Calculated properties

We ran r2SCAN on tetragonal Cr5Ge3 (I4/mcm) and found that its hardening of the highest Raman-active phonon for 1% linear compression is 11.4 cm^-1.